First-principles data

Compound	Space group	Method	m_e* along c [m_0]
Cl4FPa	I4/m, no. 87	r²SCAN+rVV10	45